CrAl5 (space group P6322) by PET-OMAD-S (machine-learned potential) => bulk elastic modulus 103 GPa
Nb$_{6}$CP$_{2}$ (space group #12) by r2SCAN meta-GGA => bulk elastic modulus 217 GPa
Rh$_{5}$Pt (space group #65) by DFT (PBEsol) => bulk elastic modulus 295 GPa
TaW$_{5}$ (space group #65) by r2SCAN meta-GGA => bulk elastic modulus 300 GPa